First-principles data

Sr2AgAuO4(201) (C2/m, No. 12), outermost layer O, subsurface Sr2AgAuO2
functional: r²SCAN
Δz of surface O (positive away from the slab center): -1.05 Å

KCuMgSe2 (P2/c, No. 13)
functional: r²SCAN+rVV10
convex hull distance ΔE_hull: 48 meV/atom
E_coh per atom: 3.50 eV per atom
crystallographic density D_x: 3.75 g/cm^3